According to rMS-RPBEl, tetragonal Y4Rh3Pd (P4/mmm) has a conventional cell volume of 164.0 Å³, a number of atoms in the cell of 8 and a volume per atom of 20.50 Å³. At the PBEsol level, orthorhombic WCoGe (Pnma) shows a unit-cell volume of 157.4 Å³, a number of atoms in the cell of 12 and a volume per atom of 13.11 Å³. At the PBEsol level, α-cristobalite silicon(IV) oxide shows a volume of the unit cell of 177.1 Å³ and a number of atoms in the cell of 12. According to PBEsol, InGaAsBi (Pmm2) has a volume of the unit cell (Z = 1) of 119.3 Å³. According to r2SCAN, cubic Ba2PdPtZn6 (Fm-3m) has a unit cell volume (Z = 4) of 935.2 Å³. At the r2SCAN level, monoclinic La2CoCuAg (P2_1/m) shows a conventional cell volume (10 atoms) of 236.9 Å³. According to PET-OMat-S (machine-learned potential), monoclinic CoPt2PdSi4 (Pm) has a conventional cell volume (Z = 1) of 114.6 Å³. At the r2SCAN level, Rh2O3 (R-3c) shows a unit cell volume (hexagonal axes) of 317.4 Å³ and a number of atoms in the cell of 30.